BeCN2 in I-4m2, interstitial N by HSE06 -> E(+/0) - E_VBM 1.21 eV, E_CBM - E(+/0) 3.80 eV, E(0/-) - E_VBM 2.17 eV, E_CBM - E(0/-) 2.83 eV, E(-/2-) - E_VBM 2.44 eV, E_CBM - E(-/2-) 2.57 eV
cation-ordered rock-salt Li3NbO4, Nb self-interstitial by HSE06 -> E(2+/0) - E_VBM 4.19 eV, E_CBM - E(2+/0) 1.45 eV, E(0/-) - E_VBM 4.44 eV, E_CBM - E(0/-) 1.20 eV
PrOBr in P4/nmm, Cl on O's site by HSE06 (remark: further charges may be stable; 4f levels left out) -> E(+/0) - E_VBM 5.23 eV, E_CBM - E(+/0) 0.30 eV
m-ZrO2, pair made of a Zr vacancy and a Hf-for-Zr substitution by r2SCAN (remark: the host may rearrange around Hf_Zr–v_Zr(-1); Hf_Zr–v_Zr can rearrange into a lower defect) -> E(-/4-) - E_VBM 1.23 eV
Rb2YScTe4 in P2/m, Ba-for-Rb substitution, on the 1e position, fractional coordinates 0.5, 0.5, 0 by HSE06 -> E(+/0) - E_VBM 1.70 eV, E_CBM - E(+/0) 0.06 eV
SrAgAsO4 in Cmcm, Mo-for-As substitution by r²SCAN with HSE06 band edges (remark: further charges may be stable) -> E(+/0) - E_VBM 2.60 eV, E_CBM - E(+/0) 0.52 eV
Sr3Al2P4 in C2/c, Mg-for-Al substitution by HSE06 (remark: further charges may be stable) -> E(+/-) - E_VBM 0.10 eV, E_CBM - E(+/-) 1.88 eV
Li5La5Si4N12 in P-4b2, Mg-for-Li substitution, Wyckoff site 2c, atomic coordinates 0, 0.5, 0 by HSE06 (remark: further charges may be stable) -> E(+/0) - E_VBM 3.48 eV, E_CBM - E(+/0) 0.06 eV
non-crystalline Y2O3, Cu interstitial, mean value for the sites sampled by HSE06 (remark: this method failed its lab check; a learned potential made the glass) -> E(0/-) - E_VBM 3.73 eV, E_CBM - E(0/-) 1.42 eV, E(+/-) - E_VBM 4.03 eV, E_CBM - E(+/-) 1.13 eV
Dy2O3 in Ia-3, S-for-O substitution by DD-RSH-CAM (remark: further charges may be stable; 4f levels left out) -> E(-/2-) - E_VBM 6.66 eV, E_CBM - E(-/2-) 0.25 eV
Sr2MgBiSb in Cmc21, Mg vacancy by HSE06 -> E(-/2-) - E_VBM 0.10 eV, E_CBM - E(-/2-) 1.08 eV
YSc3O6 in Ia-3, Zr-for-Y substitution by r²SCAN with HSE06 band edges -> E(+/0) - E_VBM 4.83 eV, E_CBM - E(+/0) 0.58 eV
zinc-blende ZnTe, pair made of a Te vacancy and a N-for-Te substitution by r2SCAN (remark: the host may rearrange around N_Te–v_Te(-1); N_Te–v_Te can rearrange into a lower defect) -> E(+/-) - E_VBM 1.00 eV
Si-I, Si self-interstitial by r²SCAN with HSE06 band edges (remark: further charges may be stable) -> E(2+/0) - E_VBM 0.68 eV, E_CBM - E(2+/0) 0.46 eV, E(0/-) - E_VBM 1.11 eV, E_CBM - E(0/-) 0.04 eV
HfSnS3 in Pnma, Nb-for-Hf substitution by HSE06 -> E(+/0) - E_VBM 0.75 eV, E_CBM - E(+/0) 0.92 eV, E(0/-) - E_VBM 1.15 eV, E_CBM - E(0/-) 0.52 eV, E(-/2-) - E_VBM 1.64 eV, E_CBM - E(-/2-) 0.03 eV
rutile SnO2 in P42/mnm, In on Sn's site next to interstitial H by PBE0 -> E(+/0) - E_VBM 0.64 eV
M'-YTaO4 in P2/c, Ta antisite on the Y site by r²SCAN with HSE06 band edges -> E(2+/+) - E_VBM 4.01 eV, E_CBM - E(2+/+) 1.67 eV, E(+/0) - E_VBM 4.80 eV, E_CBM - E(+/0) 0.88 eV, E(0/-) - E_VBM 4.94 eV, E_CBM - E(0/-) 0.74 eV
Be2PN3 in Cmc21, Sc on Be's site by r²SCAN with HSE06 band edges (remark: further charges may be stable) -> E(+/-) - E_VBM 5.11 eV, E_CBM - E(+/-) 1.22 eV
Li8Ta2O9 in P-1, F-for-O substitution, 2i position, fractional coordinates 0.02, 0.35, 0.86 by r²SCAN with HSE06 band edges (remark: further charges may be stable) -> E(+/0) - E_VBM 4.58 eV, E_CBM - E(+/0) 0.99 eV
Cu2CdSnTe4 in I-42m, Cu vacancy by r²SCAN+rVV10 with HSE06 band edges -> E(0/-) - E_VBM 0.04 eV, E_CBM - E(0/-) 0.67 eV
orthorhombic SiP in Cmc21, Se on P's site, site 4a at 0 0.0 0.64 by r²SCAN+rVV10 with HSE06 band edges (remark: further charges may be stable) -> E(+/-) - E_VBM 1.59 eV, E_CBM - E(+/-) 0.28 eV
non-crystalline Al3NO3, F interstitial, mean value for the sites sampled by HSE06 (remark: this method failed its lab check in oxides; a learned potential made the glass; the carrier often lies away from the defect) -> E(0/-) - E_VBM 1.40 eV, E_CBM - E(0/-) 3.17 eV
Ba2CaTeO6 in Fm-3m, Te vacancy by r²SCAN with HSE06 band edges (remark: further charges may be stable) -> E(4+/3+) - E_VBM 0.01 eV, E_CBM - E(4+/3+) 5.21 eV, E(3+/2+) - E_VBM 1.20 eV, E_CBM - E(3+/2+) 4.03 eV, E(2+/0) - E_VBM 2.00 eV, E_CBM - E(2+/0) 3.23 eV
C4H7ClN2Na2O4S in Imma, C vacancy by HSE06 -> E(0/-) - E_VBM 1.60 eV, E_CBM - E(0/-) 2.25 eV, E(-/2-) - E_VBM 3.10 eV, E_CBM - E(-/2-) 0.75 eV